DFT results

formula	space group	method	remark	result
ordered Sn₀.₇₅Si₀.₂₅	Im3̄m, no. 229	r2SCAN	-	magnetic moment 0.0 μB/atom
La₃ON₂	Immm, no. 71	r2SCAN	-	states at the Fermi level per eV per atom of its element (La 5d) 0.37; states at the Fermi level per eV per atom of its element (La 4f) 0.056; states at the Fermi level per eV per atom of its element (O 2p) 0.025; states at the Fermi level per eV per atom of its element (N 2p) 0.048
Hf₆CO	C2/m, no. 12	r2SCAN	-	volume 18 Å³/atom
Fe₃Ir₄	I4/mmm, no. 139	r2SCAN	-	sizes of spin moments (with spin-orbit coupling, Ir) 0.37 μB; net spin moment (with spin-orbit coupling) 2.85 μB per formula unit
Au₃In in contact with 6H-SiC(0001)	-	r2SCAN with HSE06 band edges	this method failed its lab check	electron barrier 1.36 eV; hole barrier 1.55 eV
NaCuSe	Cmcm, no. 63	r2SCAN	-	lattice constant a 5.955 Å; lattice constant b 7.500 Å; lattice constant c 5.834 Å; density 4.219 g/cm³; mean distance to the nearest neighbour 2.528 Å; shortest distance from Se to its first shell of neighbours 2.269 Å
Mg₂CrWO₆	P1, no. 1	r2SCAN+U	-	vibrational free energy (50 K) 73 meV/atom; vibrational free energy (100 K) 72 meV/atom; vibrational free energy (200 K) 66 meV/atom; vibrational free energy (298 K) 53 meV/atom; vibrational free energy (600 K) -21 meV/atom; vibrational free energy (1000 K) -174 meV/atom
Pd5CuZn6	Cmmm	r2SCAN	-	calculated band gap 0.0 eV